Calculated properties

Crystal	Space group	System	Theory	Remark	Result
Ni2LuB2C	I4/mmm	-	rVV10	-	net magnetic moment 0.00 μB/atom
C34H22N2S6	P-1	-	r2SCAN+rVV10	-	energy above hull 147 meV/atom; cohesive energy 5.33 eV/atom; density 1.62 g/cm³
SnNa	I4_1/acd	-	r2SCAN	-	theoretical band gap 0.69 eV
AlNiTa	Imma	on the lattice of TaAgAl	r2SCAN	without LO-TO splitting	highest zone-center phonon frequency 437 cm-1